According to r²SCAN+rVV10, Ta2TeS3 (Imm2) has a shortest Ta–S bond length of 2.42 Å and a shortest Ta–Te bond length of 2.79 Å.
At the r²SCAN level, EuRa2B6O12 (R-3) shows a shortest B–O bond length of 1.32 Å, a shortest Eu–O bond length of 2.50 Å and a shortest Ra–O bond length of 2.88 Å.
According to r²SCAN, intermetallic ZrWMo (Imma) has a minimum Mo–Mo interatomic distance of 2.68 Å, a shortest W–Mo bond length of 2.69 Å and a shortest Zr–W bond length of 3.15 Å.
At the r²SCAN+U level, FeTi2O2(PO4)2 (P21/c) shows a shortest P–O bond length of 1.52 Å, a shortest Ti–O bond length of 1.75 Å and a shortest Fe–O bond length of 2.09 Å.
At the r²SCAN level, intermetallic Ti4MnRu3 (P4/mmm) shows a shortest Ti–Ru bond length of 2.65 Å and a shortest Ti–Mn bond length of 2.66 Å.
According to r²SCAN, Ni7GaSb2 (I4/mmm) has a shortest Ni–Ga bond length of 2.48 Å, a minimum Ni–Ni interatomic distance of 2.48 Å and a shortest Ni–Sb bond length of 2.54 Å.
At the r²SCAN level, HfVSi (I4/mmm) shows a shortest V–Si bond length of 2.57 Å and a shortest Hf–Si bond length of 2.69 Å.
According to r²SCAN+rVV10, Sr5Se4S (I4/mmm) has a shortest Sr–S bond length of 3.03 Å and a shortest Sr–Se bond length of 3.07 Å.
At the r²SCAN+rVV10 level, CsCuS (cesium copper sulfide) (Cmcm) shows a shortest Cu–S bond length of 2.14 Å and a shortest Cs–S bond length of 3.48 Å.
According to r²SCAN+U, KCr(C2O4)2·2H2O (C2/m) has a shortest H–O bond length of 0.99 Å, a shortest C–O bond length of 1.22 Å, a shortest Cr–O bond length of 1.97 Å and a shortest K–O bond length of 2.91 Å.
At the r²SCAN level, BaIr4Se8 (barium iridium selenide) (C2/m) shows a shortest Ir–Se bond length of 2.41 Å and a shortest Ba–Se bond length of 3.27 Å.
According to r²SCAN, intermetallic Ag2Ga3 (P-3m1) has a shortest Ag–Ga bond length of 2.65 Å.